DFT results

* Ca4Pu3TiN8 (R-3m): DFT (r2SCAN) DOS at the Fermi level (SOC included) 0.41 per eV per atom